## CaMgCuGe<sub>2</sub> (space group I-4m2, No. 119)
r2SCAN results
imaginary part of the interband dielectric function at 0.5 eV: 8.8
imaginary part of the interband dielectric function at 0.75 eV: 6.8
imaginary part of the interband dielectric function at 1 eV: 6.4
imaginary part of the interband dielectric function at 1.25 eV: 11
imaginary part of the interband dielectric function at 1.5 eV: 12
imaginary part of the interband dielectric function at 2 eV: 17

## NaSc2Ti2VN6 (space group P-3m1), u: 7.3, j: 0.83, double counting: fixed, bands: r2scan, kelvin: 600
r2SCAN+DMFT at 600 K with U = 7.3 eV, J = 0.83 eV and a fixed double counting, paramagnetic results
theoretical paramagnetic-phase band gap from dynamical mean-field theory: 0.0 eV
largest long-time local moment (z component, paramagnetic DMFT): 0.76 μ_B
largest unscreened (instantaneous) local moment along one axis within DMFT: 1.94 μ_B